Computed values

r2SCAN+rVV10 gives amorphous Ge36Si17As16Te31 (remark: a learned potential made the glass; this method failed its lab check; its conductivities tend to be low) an Allen–Feldman thermal conductivity κAF at T = 100 K of 0.159 W/(m·K), an Allen–Feldman thermal conductivity κAF at T = 150 K of 0.170 W/(m·K), an Allen–Feldman thermal conductivity κAF at T = 200 K of 0.174 W/(m·K), an Allen–Feldman thermal conductivity κAF at T = 250 K of 0.176 W/(m·K), an Allen–Feldman thermal conductivity κAF at T = 400 K of 0.178 W/(m·K) and an Allen–Feldman thermal conductivity κAF at T = 500 K of 0.179 W/(m·K).